Computed values

| crystal | symmetry | theory | remark | result |
|---|---|---|---|---|
| AuGaO2 | R-3m | r2SCAN | - | stiffness coefficient c11 268 GPa; stiffness coefficient c12 105 GPa; stiffness coefficient c13 111 GPa; stiffness coefficient c33 467 GPa; stiffness coefficient c44 28.0 GPa; stiffness coefficient c14 4.5 GPa |
| Hf2RuZn | P4/mmm | r2SCAN | - | stiffness coefficient c11 291 GPa; stiffness coefficient c12 102 GPa; stiffness coefficient c13 114 GPa; stiffness coefficient c33 214 GPa; stiffness coefficient c44 84.9 GPa; stiffness coefficient c66 91.1 GPa |
| MgNiGe2O6 | C2/c | r²SCAN+U | - | stiffness coefficient c11 238 GPa; stiffness coefficient c12 89.1 GPa; stiffness coefficient c13 85.9 GPa; stiffness coefficient c22 214 GPa; stiffness coefficient c23 103 GPa; stiffness coefficient c33 272 GPa |
| calcium gallium aluminum silicide (Ca₃GaAlSi₂) | #44 | r2SCAN | - | stiffness coefficient c44 30.2 GPa; stiffness coefficient c55 42.6 GPa; stiffness coefficient c66 40.2 GPa |
| C₇H₈N₄S | #4 | r²SCAN+rVV10 | - | stiffness coefficient c11 14.4 GPa; stiffness coefficient c12 13.5 GPa; stiffness coefficient c13 8.0 GPa; stiffness coefficient c22 20.8 GPa; stiffness coefficient c23 7.9 GPa; stiffness coefficient c33 19.8 GPa |
| Dy₂O₂(SO₄) | #15 | r2SCAN | - | stiffness coefficient c46 -1.4 GPa |
| C₁₁H₉N₃O₄ | #11 | r²SCAN+rVV10 | - | stiffness coefficient c46 -0.3 GPa |
| C₂H₄Ba₂F₂O₆S₂ | #14 | r²SCAN+rVV10 | - | stiffness coefficient c44 17.6 GPa; stiffness coefficient c55 22.0 GPa; stiffness coefficient c66 24.5 GPa; stiffness coefficient c15 1.6 GPa; stiffness coefficient c25 -2.4 GPa; stiffness coefficient c35 9.8 GPa |
| ruthenium boride (Ru₂B₃) | #194 | r2SCAN | - | stiffness coefficient c11 496 GPa; stiffness coefficient c12 206 GPa; stiffness coefficient c13 167 GPa; stiffness coefficient c33 839 GPa; stiffness coefficient c44 203 GPa |
| Ca-La-Cu compound CaLaCu₂ | #38 | r2SCAN | - | stiffness coefficient c44 16.5 GPa; stiffness coefficient c55 22.5 GPa; stiffness coefficient c66 15.1 GPa |
| Y-Ni-In compound Y₅Ni₂In₄ | #55 | r2SCAN | - | stiffness coefficient c44 44.1 GPa; stiffness coefficient c55 53.5 GPa; stiffness coefficient c66 43.2 GPa |
| La-Co-In compound La₆Co₁₃In | #140 | r2SCAN | - | stiffness coefficient c11 119 GPa; stiffness coefficient c12 78.2 GPa; stiffness coefficient c13 49.6 GPa; stiffness coefficient c33 91.8 GPa; stiffness coefficient c44 18.6 GPa; stiffness coefficient c66 34.0 GPa |
| Ba2Au2Sn | Immm | r2SCAN | - | stiffness coefficient c11 74.7 GPa; stiffness coefficient c12 34.8 GPa; stiffness coefficient c13 34.5 GPa; stiffness coefficient c22 58.1 GPa; stiffness coefficient c23 30.7 GPa; stiffness coefficient c33 75.2 GPa |
| iron boride (Fe₂B) | #70 | r2SCAN | - | stiffness coefficient c11 430 GPa; stiffness coefficient c12 151 GPa; stiffness coefficient c13 119 GPa; stiffness coefficient c22 410 GPa; stiffness coefficient c23 151 GPa; stiffness coefficient c33 432 GPa |
| C30H30Gd2N2O16 | P-1 | r²SCAN+rVV10 | - | stiffness coefficient c45 -7.5 GPa; stiffness coefficient c46 7.0 GPa; stiffness coefficient c56 -1.0 GPa |
| silver zinc fluoride (AgZn₂F₆) | #12 | r2SCAN | elastically unstable | stiffness coefficient c11 154 GPa; stiffness coefficient c12 85.2 GPa; stiffness coefficient c13 73.1 GPa; stiffness coefficient c22 125 GPa; stiffness coefficient c23 71.1 GPa; stiffness coefficient c33 88.9 GPa |